Simulation summary

Task: estimate the r2SCAN+rVV10 with HSE06 band edges result for the Tl(0001)/YPO<sub>4</sub>(100) (zircon type) interface.
Answer: Schottky barrier Φ<sub>n</sub> 3.04 eV

Q: What does r2SCAN give for intermetallic Y<sub>2</sub>MgIn (P4/mmm, no. 123)?
A: The optical reflectivity R at 450 nm is 52 %, the optical reflectivity R at 550 nm is 55 %, the optical reflectivity R at 633 nm is 58 % and the optical reflectivity R at 650 nm is 58 %.

Task: estimate the MACE-MPA-0 (machine-learned potential) result for intermetallic Ni<sub>2</sub>PtMn (P4/mmm, no. 123).
Answer: frequency of the lowest Γ-point optical mode (negative values denote imaginary frequencies) 156.2 1/cm

Q: What does r2SCAN give for Sc2GeP (Cmcm)?
A: The bulk modulus B<sub>0</sub> is 97 GPa.

Q: What does r2SCAN give for Li2BaSrAsP (P3m1)?
A: The V<sub>zz</sub> at the Ba nucleus is -5.38 ×10²¹ V/m², the EFG asymmetry (Ba) is 0.00, the absolute value of the nuclear quadrupole coupling constant of barium is 30.7 MHz, the max. NQR freq. (Ba) is 15.3 MHz, the V<sub>zz</sub> at the Sr nucleus is -0.75 ×10²¹ V/m² and the EFG asymmetry (Sr) is 0.00.

Task: estimate the r2SCAN with HSE06 band edges result for a La<sub>Sr</sub> center in monoclinic double perovskite Sr<sub>2</sub>CaMoO<sub>6</sub> (at the chemical potential limit most favorable to the defect) (remark: further charges may be stable; Its formation energy is below zero at every Fermi level, so either the crystal takes up this defect in bulk, or a competing phase that would limit it isn't listed).
Answer: ΔH<sub>f</sub> (E<sub>F</sub> = E<sub>VBM</sub> + E<sub>g</sub>/2) -1.48 eV

Task: estimate the r2SCAN result for the scandium titanium oxide ScTiO (P4/nmm, no. 129).
Answer: net spin moment 0.00 Bohr magnetons per atom

Task: estimate the PBEsol result for Y2MnPt9 (I4/mmm) (remark: not the ground state).
Answer: computed VBM–CBM gap 0.00 eV

Q: What does r2SCAN+rVV10 give for CoSiTe<sub>4</sub> (P1, no. 1) (NSP calculation)?
A: The average volume per atom is 26.4 Å³/atom.

Q: What does r2SCAN give for the indium tantalum sulfide InTaS<sub>2</sub> (P6<sub>3</sub>/mmc, no. 194)?
A: The ΔE<sub>f</sub> is -1.00 eV per atom.

Q: What does r2SCAN give for the strontium nickel gallium germanide Sr<sub>2</sub>Ni<sub>3</sub>GaGe<sub>4</sub> (P-4m2, no. 115)?
A: The absolute value of the nuclear quadrupole coupling constant of gallium is 13.6 MHz and the max. NQR freq. (Ga) is 6.78 MHz.

Q: What does r2SCAN with HSE06 band edges give for N on S's site in SrLuCuS3 (Cmcm) (site 4c at 0 0.93 0.25) (remark: further charges may be stable)?
A: The E(0/-) - E<sub>VBM</sub> is 0.46 eV and the E<sub>CBM</sub> - E(0/-) is 1.80 eV.

Q: What does r2SCAN give for Mg<sub>6</sub>SeS<sub>5</sub> (C2/m, no. 12) (T = 600 K)?
A: The Λ<sub>median</sub> of heat-carrying phonons is 20 nm, the median speed of heat-carrying phonons is 3.9 km/s and the median τ<sub>ph</sub> (heat carriers) is 4.4 ps.

Q: What does r2SCAN give for Ta4NiP (I422) (remark: metallic, and in good metals electrons carry most of the heat)?
A: The B/G is 1.67, the longitudinal sound velocity is 5.46 km/s, the transverse sound velocity is 3.15 km/s, the average sound velocity is 3.50 km/s, the Debye characteristic temperature is 418 K and the theoretical minimum κ<sub>L</sub> is 1.1 W/(m K).

Q: What does r2SCAN+rVV10 give for Rb<sub>4</sub>PoS (R-3m, no. 166)?
A: The electron density-of-states effective mass is 0.30 m_e, the effective density of states in the conduction band at 300 K is 4.2e+18 per cm³, the energy distance from the lowest conduction band to the next is 1.89 eV, the hole effective mass is 5.5 m_e, the valence-band density-of-states effective mass is 13 m_e and the valence-band effective DOS at 300 K is 1.1e+21 per cm³.

Task: estimate the r2SCAN+rVV10 result for Cu2ZnGeTe3S (Cm).
Answer: C44 38.8 GPa, C55 39.7 GPa, C66 18.4 GPa, C15 -1.3 GPa, C25 0.9 GPa and C35 -0.1 GPa